Computed values

| Crystal | Space group | Method | Remark | Net magnetic moment per formula unit [μB] |
|---|---|---|---|---|
| ZnAlSbI | P-3m1 | r2SCAN+D4 | - | 0.00 |
| Li3S8VY3 | R-3m | r²SCAN | - | 0.00 |
| B16O48Rh15Tl | R-3 | B3LYP | - | 0.00 |
| CFeSc | Cmmm | r²SCAN | - | 0.00 |
| CuO48Pb15Zr16 | P1 | r²SCAN | the magnetic order is undecided | 1.00 |
| MnGaAlO4 | Imma | r2SCAN+U | - | 0.00 |
| GeHfPt5 | P4/mmm | r²SCAN | - | 0.00 |
| GdKMo2O6 | P4/mmm | GGA-PBE | another spin order may be lower | 6.80 |
| CrZr5 | P4/mmm | GGA-PBEsol | other calculations of this phase find no net moment | 1.17 |
| Bi4O13Re2 | P-1 | r2SCAN+rVV10 | - | 0.00 |
| Au15In16Th16 | I-43m | r²SCAN | - | 0.00 |
| Er7In9O24 | R-3 | r²SCAN | 4f moments left out | 0.00 |